According to DFT-r2SCAN, Ba2 Ir1 O3 [Immm, No. 71] has a superconducting T_c for a Coulomb pseudopotential of 0.10 of 0.00 K and a superconducting T_c for a Coulomb pseudopotential of 0.16 of 0.00 K.